Simulation summary

Compound & Symmetry & Theory & Result \\
\hline
rock-salt InAs & Fm-3m & r²SCAN+D3(BJ) & unit-cell volume 180.2 Å³; number of atoms in the cell 8 \\
Ti2GeC & R3m & r2SCAN & volume of the conventional unit cell (hexagonal axes, 12 atoms) 160.0 Å³ \\
Ta2NbN3 & P-62m & PET-MAD-S 1.6 (machine-learned potential) & volume of the conventional unit cell (Z = 1) 68.53 Å³ \\
MgAs2P2 & P21/c & TPSS & conventional cell volume 218.0 Å³; number of formula units Z 2 \\